Simulation summary

crystal & symmetry & theory & result \\
\hline
orthorhombic copper scandium oxide CuScO2 & Pna21 & MACE-MPA-0 (machine-learned potential) & unit cell volume 191.4 Å³; number of formula units Z 4 \\
LaLu3IrAu3 & Pm & r2SCAN & unit cell volume 184.3 Å³; number of atoms in the cell 8 \\
beta-GaN & - & SevenNet-l3i5 (machine-learned potential) & unit cell volume (8 atoms) 94.09 Å³ \\
zinc-blende CuCl & F-43m & PBE & volume of the unit cell 159.8 Å³; number of formula units Z 4 \\